Computed values

## C16H15ClN2OS (space group P-1, #2)
r²SCAN+rVV10 results
conduction-band effective mass: 7.50 m0

## Cs3NaSe2 (space group Ibam, #72)
r²SCAN+rVV10 results
conduction-band effective mass: 0.33 m0

## C22H20F12HgN4P2 (space group P-1, #2)
r²SCAN+rVV10 results
conduction-band effective mass: 4.30 m0

## SeO2 (space group Cc, #9)
r²SCAN+rVV10 results
conduction-band effective mass: 1.80 m0

## CaSnSiS4 (space group P21/m, #11)
r²SCAN+rVV10 results
conduction-band effective mass: 0.90 m0

## FrCuPuSe3 (space group Cmcm, #63)
r²SCAN+rVV10 results
conduction-band effective mass: 9.70 m0

## RbAgCu2Br4 (space group I222, #23)
r²SCAN+rVV10 results
conduction-band effective mass: 0.47 m0

## CsIH6 (space group R-3m)
MS1 results
conduction-band effective mass: 0.44 m0

## GeCl3F3Si (space group C2/m, #12), pressurized to 2 GPa
rVV10 results
conduction-band effective mass: 0.76 m0

## C4Cl3CoO4Pb (space group R3, #146), in the C4Cl3CoO4Ge lattice
HISS results
conduction-band effective mass: 2.36 m0

## LiAgTcBr6 (space group P-31c, #163)
r²SCAN+rVV10 results
conduction-band effective mass: 4.20 m0

## Na2MgO2 (space group P21/c, #14)
r²SCAN results
conduction-band effective mass: 0.40 m0

## CeY2I6 (space group C2/m, #12)
r²SCAN+rVV10 results
conduction-band effective mass: 1.30 m0

## Tl4WF7 (space group C2/m, #12)
r²SCAN+U results
conduction-band effective mass: 0.82 m0

## CrAsO4 (space group Imma, #74)
r²SCAN+U results
conduction-band effective mass: 1.60 m0

## AgInGeS4 (space group I-4, #82)
WC results
conduction-band effective mass: 0.23 m0

## Ag3GeF7 (space group R3m)
GGA-PBEsol results
conduction-band effective mass: 0.43 m0

## ZnCdHg3STe4 (space group Cm, #8)
HSE06 results
conduction-band effective mass: 0.05 m0

## hexaiodobenzene (C6I6)
LDA results
conduction-band effective mass: 0.72 m0

## CuCd2GaTe4 (space group Pmn21, #31)
GGA-PBEsol results
conduction-band effective mass: 0.04 m0